Calculated properties

Compound & Space group & Theory & Result \\
\hline
LaCu2Zn & #160 & DFT (r2SCAN) & mean Bader charge (La) 1.36 e; mean Bader charge (Cu) -0.49 e; mean Bader charge (Zn) -0.39 e \\
ZrZnGa & #194 & DFT (r2SCAN) & mean Bader charge (Zr) 1.34 e; mean Bader charge (Zn) -0.52 e; mean Bader charge (Ga) -0.81 e \\
Zr3Pd2In3 & #189 & DFT (r2SCAN) & mean Bader charge (Zr) 1.50 e; mean Bader charge (Pd) -1.53 e; mean Bader charge (In) -0.47 e \\
HoCoGe2 & #63 & DFT (r2SCAN) & mean Bader charge (Ho) 1.63 e; mean Bader charge (Co) -0.57 e; mean Bader charge (Ge) -0.53 e \\
Ag5ZnSb & #123 & DFT (r2SCAN) & mean Bader charge (Ag) -0.07 e; mean Bader charge (Zn) 0.32 e; mean Bader charge (Sb) 0.05 e \\
Hf5Sn3O & #193 & DFT (r2SCAN) & mean Bader charge (Hf) 1.24 e; mean Bader charge (Sn) -1.58 e; mean Bader charge (O) -1.47 e \\
Cu5Au5Al2 & #12 & DFT (r2SCAN) & mean Bader charge (Cu) 0.10 e; mean Bader charge (Au) -0.83 e; mean Bader charge (Al) 1.82 e \\
MoCr8 & #139 & DFT (r2SCAN) & mean Bader charge (Mo) -0.42 e; mean Bader charge (Cr) 0.05 e \\
SrPt2Ga5 & #71 & DFT (r2SCAN) & mean Bader charge (Sr) 1.42 e; mean Bader charge (Pt) -1.46 e; mean Bader charge (Ga) 0.30 e \\
C5H4AgN2O6Re & #14 & r2SCAN+rVV10 & mean Bader charge (Ag) 0.72 e; mean Bader charge (Re) 2.92 e; mean Bader charge (C) 0.79 e; mean Bader charge (O) -1.04 e; mean Bader charge (N) -1.27 e; mean Bader charge (H) 0.29 e \\
Sc2CAs & P63/mmc & DFT (r2SCAN) & mean Bader charge (Sc) 1.70 e; mean Bader charge (C) -2.18 e; mean Bader charge (As) -1.22 e \\
LiVO(PO4) & #2 & r2SCAN+U & mean Bader charge (Li) 0.92 e; mean Bader charge (V) 2.25 e; mean Bader charge (P) 3.89 e; mean Bader charge (O) -1.41 e \\
Ti2Ni2Sb & #127 & DFT (r2SCAN) & mean Bader charge (Ti) 1.38 e; mean Bader charge (Ni) -1.07 e; mean Bader charge (Sb) -0.62 e \\
BaY2AgAu2In3 & #38 & DFT (r2SCAN) & mean Bader charge (Ba) 1.17 e; mean Bader charge (Y) 1.72 e; mean Bader charge (Ag) -0.81 e; mean Bader charge (Au) -1.56 e; mean Bader charge (In) -0.22 e \\
NiInO3 & #62 & r2SCAN+U & mean Bader charge (Ni) 1.45 e; mean Bader charge (In) 1.99 e; mean Bader charge (O) -1.14 e \\
MgFe2PdO6 & R3 & r2SCAN+U & mean Bader charge (Mg) 1.76 e; mean Bader charge (Fe) 1.92 e; mean Bader charge (Pd) 1.48 e; mean Bader charge (O) -1.18 e \\
LaY3 & Cmcm & DFT (r2SCAN) & mean Bader charge (La) 0.00 e; mean Bader charge (Y) 0.06 e \\
CsHgPO4 & Pnma & DFT (r2SCAN) & mean Bader charge (Cs) 0.90 e; mean Bader charge (Hg) 1.12 e; mean Bader charge (P) 3.84 e; mean Bader charge (O) -1.46 e \\
CaCoCuGe2 & #119 & DFT (r2SCAN) & mean Bader charge (Ca) 1.40 e; mean Bader charge (Co) -0.08 e; mean Bader charge (Cu) -0.18 e; mean Bader charge (Ge) -0.57 e \\
dolomite-type SrSn(BO3)2 & - & DFT (r2SCAN) & mean Bader charge (Sr) 1.70 e; mean Bader charge (Sn) 2.67 e; mean Bader charge (B) 2.42 e; mean Bader charge (O) -1.53 e \\
V2Mn12P7 & P-6 & DFT (r2SCAN) & mean Bader charge (V) 1.17 e; mean Bader charge (Mn) 0.54 e; mean Bader charge (P) -1.27 e \\
C10H14B2Cl4CuN2O4 & P-1 & r2SCAN+rVV10 & mean Bader charge (N) -1.37 e; mean Bader charge (H) 0.34 e; mean Bader charge (Cu) 1.01 e; mean Bader charge (B) 2.31 e; mean Bader charge (C) 0.08 e; mean Bader charge (O) -1.44 e \\
Li4NCl & #166 & DFT (r2SCAN) & mean Bader charge (Li) 0.86 e; mean Bader charge (N) -2.49 e; mean Bader charge (Cl) -0.97 e \\
Ta9NbSeS3 & #99 & r2SCAN+rVV10 & mean Bader charge (Ta) 0.40 e; mean Bader charge (Nb) 0.85 e; mean Bader charge (Se) -0.95 e; mean Bader charge (S) -1.16 e \\
LaYSe3 & #59 & r2SCAN+rVV10 & mean Bader charge (La) 1.86 e; mean Bader charge (Y) 1.94 e; mean Bader charge (Se) -1.27 e \\
VNi6Zn & P4/mmm & DFT (r2SCAN) & mean Bader charge (V) 1.17 e; mean Bader charge (Ni) -0.25 e; mean Bader charge (Zn) 0.31 e \\
CaGeSiO5 & #15 & DFT (r2SCAN) & mean Bader charge (Ca) 1.63 e; mean Bader charge (Ge) 2.62 e; mean Bader charge (Si) 3.31 e; mean Bader charge (O) -1.51 e \\
Na2Ni(CO3)(PO4) & P1 & r2SCAN+U & mean Bader charge (Na) 0.90 e; mean Bader charge (Ni) 1.50 e; mean Bader charge (C) 2.38 e; mean Bader charge (P) 3.87 e; mean Bader charge (O) -1.36 e \\
NbVSe4 & #10 & r2SCAN+rVV10 & mean Bader charge (Nb) 1.68 e; mean Bader charge (V) 1.37 e; mean Bader charge (Se) -0.76 e \\
C20H20N10NiO2S4 & #2 & r2SCAN+rVV10 & mean Bader charge (Ni) 0.58 e; mean Bader charge (C) 0.47 e; mean Bader charge (O) -1.24 e; mean Bader charge (N) -1.32 e; mean Bader charge (H) 0.32 e; mean Bader charge (S) -0.17 e \\
Mg4PdPt2Au & #166 & DFT (r2SCAN) & mean Bader charge (Mg) 1.62 e; mean Bader charge (Pd) -1.22 e; mean Bader charge (Pt) -1.92 e; mean Bader charge (Au) -1.41 e \\
C12H9Cl4NO2 & P-1 & r2SCAN+rVV10 & mean Bader charge (C) 0.35 e; mean Bader charge (H) 0.02 e; mean Bader charge (O) -1.19 e; mean Bader charge (N) -1.28 e; mean Bader charge (Cl) -0.16 e \\